MGGAC run on tetragonal Cr7Ir (space group P4/mmm, No. 123) (remark: doubtful; another spin order may be lower) finished: total magnetic moment per formula unit = 2.70 μB
r2SCAN+rVV10 run on trigonal Pt2Ni (space group P-3m1, No. 164) (remark: other calculations of this phase find no net moment) finished: magnetic moment = 1.73 μB per formula unit
DFT-r2SCAN run on tetragonal Sr4Ca11VO16 (space group I4/mmm, No. 139) (remark: the magnetic order is undecided) finished: magnetic moment = 3.00 μB/formula unit
BEEF-vdW run on inverse Heusler Fe2CoSi (space group F-43m) finished: M_tot per f.u. = 4.96 μ_B
DFT-HSE06 run on orthorhombic BeSiO3 (space group Ibam, No. 72) finished: total spin moment per formula unit = 0.00 μB
rMS-RPBEl run on orthorhombic NbTiFe (space group Imma, No. 74) (remark: doubtful: it relaxed to a cell whose proportions differ from the given one's by over 8%) finished: total magnetic moment per formula unit = 0.42 μB
MS2 run on AgNbO3 (space group Pmc21) finished: net moment per formula unit = 0.00 μB
DFT-r2SCAN run on Li2O (space group Fm-3m) finished: net moment = 0.00 μB/formula unit
DFT-r2SCAN run on CaAlSiN3 (space group P21) finished: magnetic moment = 0.00 μB/formula unit
MGGAC run on monoclinic BaCuCrF6 (space group C2, No. 5) (remark: another spin order may be lower) finished: total spin moment = 3.00 μB/formula unit
DFT-r2SCAN run on PrPd2Si2 (space group I4/mmm) (remark: 4f moments left out) finished: magnetic moment per formula unit = 0.00 μB
DFT-r2SCAN run on BeB4C2N2 (space group Pnma) finished: magnetic moment = 0.00 μB/formula unit